DFT results

| Compound | Symmetry | Functional | Result |
|---|---|---|---|
| Gd6CrSi2S14 | P1 | r2SCAN meta-GGA | average partial charge on gadolinium by Bader partitioning 1.95 e; average partial charge on chromium by Bader partitioning 1.20 e; average partial charge on silicon by Bader partitioning 2.72 e; average partial charge on sulfur by Bader partitioning -1.31 e |
| Ti2FeNiBi2 | I-42d | r2SCAN meta-GGA | average partial charge on titanium by Bader partitioning 1.27 e; average partial charge on iron by Bader partitioning -0.71 e; average partial charge on nickel by Bader partitioning -0.84 e; average partial charge on bismuth by Bader partitioning -0.50 e |
| Bi2NiTeO8 | Cmmm | r²SCAN+U | average partial charge on bismuth by Bader partitioning 2.31 e; average partial charge on nickel by Bader partitioning 1.39 e; average partial charge on tellurium by Bader partitioning 3.37 e; average partial charge on oxygen by Bader partitioning -1.17 e |
| ZrTi4Ru | C2/m | r2SCAN meta-GGA | average partial charge on zirconium by Bader partitioning 0.79 e; average partial charge on titanium by Bader partitioning 0.48 e; average partial charge on ruthenium by Bader partitioning -2.71 e |